Within MACE-MPA-0 (machine-learned potential), cubic MgRhNiIn (space group F-43m) is found to have a volume of the unit cell (Z = 4) of 250.2 Å³.
AlSiCN (space group P3m1) was studied in PBEsol, where its conventional cell volume equals 41.71 Å³ and its number of formula units Z equals 1.
Within r2SCAN, tetragonal Y2ScAgO (space group P4/mmm) is found to have a conventional cell volume of 99.45 Å³, a number of formula units Z of 1 and a volume per atom of 19.89 Å³.
MgZnW2O8 (space group P2) was studied in PBE, where its volume of the unit cell equals 136.4 Å³ and its number of formula units Z equals 1.
Within PET-OMat-S (machine-learned potential), hexagonal InSe (space group P63/mmc) is found to have a unit-cell volume (Z = 2) of 106.4 Å³.
Within r²SCAN+rVV10, CsRbSe3 (space group Cmc21) is found to have a volume of the unit cell of 699.2 Å³, a number of atoms in the cell of 20 and a volume per atom of 34.96 Å³.
Within rVV10, cotunnite-type PbBr2 (space group Pnma) is found to have a unit cell volume of 376.6 Å³ and a number of formula units Z of 4.
Within r2SCAN, VCrCo2 (space group Fm-3m) is found to have a unit cell volume (Z = 4) of 189.0 Å³.
Within PBEsol, triclinic Pd8Au2AlIn (space group P-1) is found to have a conventional cell volume of 182.6 Å³ and a number of formula units Z of 1.
Within PBE, CsAgSe (space group P63/mmc) is found to have a unit cell volume of 201.6 Å³ and a number of atoms in the cell of 6.
wurtzite AgI was studied in r²SCAN+D3, where its cell volume V (4 atoms) equals 139.0 Å³.
Within PBEsol, hexagonal KNaTe (space group P-62m) is found to have a cell volume of 298.4 Å³, a number of formula units Z of 3 and a volume per atom of 33.16 Å³.
Within r2SCAN, tetragonal Ca5RhIn2 (space group I4/mcm) is found to have a volume of the unit cell of 956.8 Å³, a number of formula units Z of 4 and a volume per atom of 29.90 Å³.
hexagonal ScNiSn (space group P-62m) was studied in PBEsol, where its unit-cell volume equals 154.6 Å³ and its number of atoms in the cell equals 9.
Within PBEsol, orthorhombic Y2LuSc3Pd6 (space group Immm) is found to have a conventional cell volume of 454.1 Å³ and a number of formula units Z of 2.
monoclinic In8Sb5As3 (space group Pm) was studied in LDA, where its cell volume V equals 501.3 Å³ and its number of atoms in the cell equals 16.
Within PBE, orthorhombic NbTi3O8 (space group C222) is found to have a cell volume V (24 atoms) of 290.8 Å³ and a volume per atom of 12.12 Å³.
Within r²SCAN+rVV10, trigonal BaCu2SnS4 (space group P3121) is found to have a unit cell volume (Z = 3) of 547.0 Å³.
monoclinic MgZnO2 (space group Cm) was studied in SevenNet-l3i5 (machine-learned potential), where its unit cell volume (16 atoms) equals 197.2 Å³ and its volume per atom equals 12.32 Å³.
cubic Pa4Ru7As6 (space group Im-3m) was studied in r2SCAN, where its conventional cell volume equals 581.4 Å³, its number of formula units Z equals 2 and its volume per atom equals 17.10 Å³.
Within HSE06, orthorhombic HBO2 (space group Pmn21) is found to have a unit cell volume (Z = 2) of 51.04 Å³ and a volume per atom of 6.380 Å³.
Within optB88-vdW, LuNi (space group Pnma) is found to have a unit-cell volume (Z = 4) of 148.1 Å³ and a volume per atom of 18.51 Å³.
Ta2Fe3Ga (space group P63/mmc) was studied in r2SCAN, where its volume of the conventional unit cell equals 163.9 Å³ and its number of formula units Z equals 2.
AgMn4Se8 (space group F-43m) was studied in r2SCAN, where its conventional cell volume equals 1165 Å³ and its number of atoms in the cell equals 52.
hexagonal YAuP (space group P-6m2) was studied in HISS, where its unit cell volume (3 atoms) equals 59.31 Å³.
monoclinic KAgIn (space group P21/m) was studied in r2SCAN, where its cell volume equals 194.4 Å³ and its number of formula units Z equals 2.
Within r²SCAN-L, tetragonal Zr2SiGeO8 (space group I-4m2) is found to have a cell volume V (24 atoms) of 274.3 Å³.
Within PET-MAD-S 1.6+D3(BJ) (machine-learned potential), monoclinic As2SO2 (space group C2) is found to have a unit cell volume (Z = 2) of 193.2 Å³.
LaZn2 (space group Imma) was studied in SevenNet-l3i5 (machine-learned potential), where its unit cell volume equals 273.0 Å³ and its number of formula units Z equals 4.
rhombohedral NaNbO3 (space group R3c) was studied in HSE06, where its unit cell volume (hexagonal axes) equals 358.5 Å³ and its number of atoms in the cell equals 30.
Within r2SCAN, tetragonal Li9MoN5 (space group I-4) is found to have a conventional cell volume (Z = 2) of 288.3 Å³.
Within PET-OMAD-S (machine-learned potential), tetragonal Mo2RhNi (space group P4/mmm) is found to have a cell volume V of 54.10 Å³ and a number of formula units Z of 1.